Calculated properties

* orthorhombic Cd2GeAs4 (Pnma): r2SCAN effective longitudinal optical phonon frequency 16 meV